DFT results

cubic ZnSe, Ta replacing Zn (Ta_Zn)
functional: r2SCAN with HSE06 band edges
remark: further charges may be stable
unpaired-spin count for q = +3: 0.00
unpaired-spin count for q = +2: 1
unpaired-spin count for q = +1: 2

Bi4Se3S3 (space group Pmc21, No. 26), N replacing S (N_S), Wyckoff position 2a (0, 0.31, 0.87)
functional: r2SCAN+rVV10 with HSE06 band edges
remark: further charges may be stable
unpaired-spin count for q = +3: 2
unpaired-spin count for q = -1: 0.00

cation-ordered wurtzite WZn3N4, Ce replacing Zn (Ce_Zn), Wyckoff position 2a (0, 0.17, 0)
functional: r2SCAN with HSE06 band edges
unpaired-spin count for q = +2: 0.00
unpaired-spin count for q = +1: 1
unpaired-spin count for q = 0: 2
unpaired-spin count for q = -1: 3

LaSeF (space group P63/mmc, No. 194), F-site vacancy (V_F)
functional: r2SCAN with HSE06 band edges
unpaired-spin count for q = +1: 0.00
unpaired-spin count for q = 0: 1

monoclinic AlGaO3 (space group C2/m, No. 12), O self-interstitial (O_i)
functional: r2SCAN with HSE06 band edges
unpaired-spin count for q = +1: 1
unpaired-spin count for q = 0: 0.00
unpaired-spin count for q = -2: 0.00

clinopyroxene ZnSiO3, antisite Zn on the Si sublattice (Zn_Si)
functional: r2SCAN with HSE06 band edges
remark: further charges may be stable
unpaired-spin count for q = 0: 0.00
unpaired-spin count for q = -1: 1
unpaired-spin count for q = -2: 0.00